Simulation summary

* Pb2CdS3 in Cmcm, No. 63: DFT-LDA V/N 23 Å^3/atom
* BiIr2O7 in Aea2: r2SCAN+rVV10 V/N 13 Å^3/atom
* YRhPd2B in P4/mmm: r2SCAN meta-GGA V/N 15 Å^3/atom
* CsZn4N2As in P4/mmm, No. 123: PET-MAD-S 1.6 (machine-learned potential) V/N 17 Å^3/atom